First-principles data

We ran PET-OMAD-S (machine-learned potential) on monoclinic InAlSTe (space group #5) and found that its cell volume V is 427.8 Å³ and its number of formula units Z is 4.
We ran PET-OMat-S (machine-learned potential) on rhombohedral ZnInAsSe (space group #160) and found that its cell volume V (hexagonal axes) is 322.7 Å³ and its number of atoms in the cell is 12.
We ran r2SCAN+rVV10 on orthorhombic SiP and found that its cell volume V is 997.4 Å³ and its number of atoms in the cell is 48.
We ran DFT-LDA on SrZn2As2 (space group P-3m1) and found that its cell volume V is 105.2 Å³ and its number of atoms in the cell is 5.
When orthorhombic K₂S₃O₆ (space group #62) is calculated with r²SCAN, the cell volume V (44 atoms) is 769.6 Å³.
We ran GGA-PBEsol on trigonal Mg₃Zn₅CdSe₉ (space group #157) and found that its cell volume V is 435.8 Å³, its number of formula units Z is 1 and its volume per atom is 24.21 Å³.
When Hf2TiNi2Rh2As4 (space group Pm) is calculated with r²SCAN, the cell volume V (Z = 1) is 176.8 Å³.
We ran r²SCAN on KBe2PS (space group I4mm) and found that its cell volume V is 177.2 Å³ and its number of formula units Z is 2.
We ran MACE-MPA-0 (machine-learned potential) on Ag12Al5Zn (space group P-62m) and found that its cell volume V is 302.8 Å³ and its number of formula units Z is 1.
When cubic SiF₄ (space group #217) is calculated with rVV10 (remark: doubtful: two programs disagree under rVV10), the cell volume V is 147.1 Å³, the number of formula units Z is 2 and the volume per atom is 14.71 Å³.
We ran GGA-PBE on monoclinic Nd₂CoSiGe (space group #12) and found that its cell volume V is 425.0 Å³ and its number of formula units Z is 4.
When NiMg (space group Pm-3m) is calculated with GGA-PBEsol, the cell volume V is 27.24 Å³, the number of formula units Z is 1 and the volume per atom is 13.62 Å³.